* RhSbS3 [Pnma]: DFT (r2SCAN) mean energy of the filled sulfur 3p states measured from the valence band edge -3.67 eV